Calculated properties

When ScTa2S6 [No. 12] is calculated with r2SCAN+rVV10, the plasma energy along the a direction is 2.07 eV, the b-axis plasma energy ħω_p is 4.15 eV, the c-axis plasma frequency is 1.62 eV and the largest principal value of the plasma frequency tensor is 4.15 eV. We ran r2SCAN+rVV10 on Na3Sn4S8 [C2/m] and found that its plasma energy along the a direction is 3.30 eV, its b-axis plasma energy ħω_p is 2.37 eV, its c-axis plasma frequency is 3.02 eV and its largest principal value of the plasma frequency tensor is 3.30 eV. When BiSb [No. 107] is calculated with r2SCAN+rVV10, the plasma energy along the a direction is 2.03 eV, the b-axis plasma energy ħω_p is 2.03 eV, the c-axis plasma frequency is 0.48 eV and the largest principal value of the plasma frequency tensor is 2.03 eV.